Calculated properties

crystal & space group & theory & remark & result \\
\hline
ordered Ba₀.₇₅Sr₀.₂₅O & Pm-3m & MACE-MPA-0 (machine-learned potential) & - & volume of the conventional unit cell 167.0 Å³; number of atoms in the cell 8 \\
Hf₄PdCu & P4/mmm & hybrid DFT (HSE06) & - & volume of the conventional unit cell (6 atoms) 115.4 Å³; volume per atom 19.24 Å³ \\
Zr₄ZnInC₂ & Amm2 & DFT-PBEsol & - & volume of the conventional unit cell (16 atoms) 276.5 Å³ \\
Sc5FeGe2 & I4/mcm & DFT-PBEsol & - & volume of the conventional unit cell 599.4 Å³; number of atoms in the cell 32 \\
FeNi2Sn3 & Cmmm & DFT-PBE & - & volume of the conventional unit cell (Z = 2) 212.2 Å³; volume per atom 17.68 Å³ \\
YCo & R-3m & DFT (r2SCAN) & - & volume of the conventional unit cell (hexagonal axes) 274.8 Å³; number of formula units Z 6; volume per atom 22.90 Å³ \\
Ta₂Se₅ & Pbam & DFT (LDA) & - & volume of the conventional unit cell 376.2 Å³; number of atoms in the cell 14 \\
CoCu₄In & F-43m & DFT (r2SCAN) & doubtful: the cells may be in different spin or electronic states, so their differences needn't come from the stated change & volume of the conventional unit cell (Z = 4) 315.6 Å³; volume per atom 13.15 Å³ \\